Within r2SCAN, LaRu3Ga2 [P6/mmm] is found to have a C_abs/V of a small sphere in water (400–700 nm) of 19 μm²/μm³ and a C_abs/V of a small sphere in water (700–1350 nm) of 4.3 μm²/μm³.